Q: What does DFT (r2SCAN) give for GaScGe2O7 (C2)?
A: The conventional cell volume is 257.7 Å³ and the number of formula units Z is 2.

Task: estimate the DFT-PBEsol result for Rb3Cr3Se2S4 (P1).
Answer: conventional cell volume (12 atoms) 261.5 Å³

Task: estimate the DFT (r2SCAN) result for AgSn (P63/mmc, hexagonal).
Answer: conventional cell volume (Z = 2) 92.54 Å³

Q: What does DFT-PBE give for SrIn4 (C2/m, monoclinic)?
A: The conventional cell volume (20 atoms) is 587.0 Å³ and the volume per atom is 29.35 Å³.

Task: estimate the revTPSS result for In4P2AsSb (Pm, monoclinic).
Answer: conventional cell volume 230.4 Å³ and number of atoms in the cell 8

Q: What does rVV10 give for C22H24O4 (P-1, triclinic) (remark: doubtful: the cell isn't fully relaxed)?
A: The conventional cell volume is 902.0 Å³ and the number of atoms in the cell is 100.

Task: estimate the r²SCAN+U result for Ra5Ni5F29 (P1, triclinic).
Answer: conventional cell volume (Z = 1) 560.8 Å³

Q: What does HISS+SOC give for Au2ZnGeTe4 (I-4)?
A: The conventional cell volume is 468.7 Å³ and the number of atoms in the cell is 16.